DFT results

r2SCAN meta-GGA predicts that MgSc2Al [Fm-3m] has a minimum optical phonon frequency ω_min at the Γ point (imaginary modes negative) of 217.8 cm^-1, a coefficient of linear expansion at 300 K averaged over the three principal axes of 11.75 10⁻⁶/K, a thermodynamic Grüneisen parameter γth at 300 K of 1.294, a heat capacity Cp at 300 K of 94.32 J/(mol K) and a 298.15 K entropy of 113.40 J/(mol K).
PBEsol+DMFT gives Pt2IrTi [P4/mmm] a γel of 5.840 mJ/(mol K²).